DFT results

At the DFT-r2SCAN level, Y₄Pb₂N₃ [P-3m1, #164] (remark: the magnetic order is undecided) shows a total magnetic moment of 0.70 μB per formula unit. At the r2SCAN+rVV10 level, SbClOF8 [Pna21] shows a total magnetization per formula unit of 0.00 Bohr magnetons. According to r2SCAN+rVV10, VScSr₂O₆ [Fm-3m, #225] has a total magnetic moment of 0.00 μB/formula unit. At the HSE06+D3 level, NbTe2I2 [P-1] shows a total magnetic moment per formula unit of 0.00 μB. According to DFT-r2SCAN, MnFePt3Ni3 [Pmmm] (remark: another spin order may be lower) has a total magnetization per formula unit of 10.61 Bohr magnetons. According to DFT-r2SCAN, AuNaSe [Cmcm, #63] has a total magnetic moment of 0.00 μB per formula unit. At the BEEF-vdW level, ZnY₂Ge [P2₁/m, #11] shows a magnetic moment of 0.00 μB/formula unit. According to r2SCAN+U, CuCrO3 [C2/m] has a total spin moment of 1.0 μB per formula unit. At the DFT-r2SCAN level, Sc2TeSe2 [Immm] shows a net moment of 0.00 μB/formula unit. According to r2SCAN+rVV10, Zn₂SiS₄ [I-42m, #121] has a magnetic moment per formula unit of 0.00 μB. At the DFT-PBE level, InLa₃B [Pm-3m, #221] shows a magnetic moment per formula unit of 0.00 μB. At the DFT-r2SCAN level, BiNiY [P4₂/mmc, #131] shows a magnetic moment of 0.00 μB/formula unit. According to r2SCAN+rVV10, rock-salt PbSe [Fm-3m] has a total magnetic moment of 0.00 μB/formula unit. According to DFT-PBE, titanyl fluoride [P3₁21, #152] has a total spin moment of 0.00 μB/formula unit. At the DFT-r2SCAN level, WSc₂N₄ [P-3m1, #164] shows a net magnetisation of 0.00 μB per formula unit. According to rev-vdW-DF2, BiLaTe₃ [R3m, #160] has a net magnetic moment of 0.00 μB/formula unit.